DFT results

Task: estimate the r2SCAN + SOC result for SrLaI4 (C2/c) (remark: The undoped crystal's own electrons and holes change the coefficient by 10 μV/K or more up to 10²⁰ per cm³ at 300 K, up to 10²⁰ at 600 K and up to 10²⁰ at 900 K, and the second set's often at heavier doping and lower temperature too. Those values hang on the overlap, and on giving electrons and holes the same relaxation time. r2SCAN can close a real gap).
Answer: Seebeck coefficient at zero doping and T = 600 K 13 uV/K and Seebeck coefficient at zero doping and T = 900 K 17 uV/K